compound	symmetry	functional	remark	result
Ca2CrNbO6	P21/c	r2SCAN+U	-	net magnetic moment 0.00 μB/formula unit
Al27Sb26N	#1	DFT-HSE06	-	net magnetic moment 0.00 μB per formula unit
LuOI	#129	DFT-r2SCAN	-	total magnetic moment 0.00 μB/formula unit
Er3SiSe2	#71	DFT-r2SCAN	4f moments left out	magnetic moment 0.00 μB per formula unit
Hg3Rb2S4	#72	DFT-r2SCAN	-	magnetic moment per formula unit 0.00 μB
GaMnZr	#74	DFT-r2SCAN	-	total moment μ_tot 2.50 μB per formula unit
Sn3TiO6	#146	DFT-r2SCAN	-	magnetic moment 0.00 μB per formula unit
Ag2HgSnSe2S2	C2	r2SCAN+rVV10	-	total spin moment per formula unit 0.00 μB
NiFe2Co	#123	LDA (VWN)	-	magnetic moment per formula unit 7.17 μB
NbGaO4	#12	DFT-HSE06	-	magnetic moment 0.00 μB/formula unit
MnSrF6	#166	HISS	other calculations of this phase find no net moment	magnetic moment 3.00 μB/formula unit
Cr2VBO6	Pna21	DFT-r2SCAN	-	total magnetic moment 0.00 μB per formula unit
BaAgO2Cl	Cmcm	r2SCAN+rVV10	-	total spin moment per formula unit 0.00 μB
In4BeTl2F8	#118	r2SCAN+rVV10	-	net moment 0.00 μB/formula unit
NiBO3	#15	r2SCAN+rVV10	the magnetic order is undecided	net moment per formula unit 1.0 μB
PaS	Fm-3m	DFT-r2SCAN	-	magnetic moment 0.71 μB/formula unit